DFT results

* Ba3O2Se (I4/mmm): DFT-PBEsol unit cell volume (12 atoms) 324.6 Å³
* AgBGe (P6_3/mmc): DFT-PBEsol volume of the conventional unit cell 88.39 Å³, number of formula units Z 2, volume per atom 14.73 Å³
* C6H16Cl4MnN2 (P2_1/m): r²SCAN+rVV10 conventional cell volume (Z = 2) 580.6 Å³
* IrEuSr3O6 (R-3c): DFT-r2SCAN conventional cell volume (hexagonal axes, Z = 6) 959.6 Å³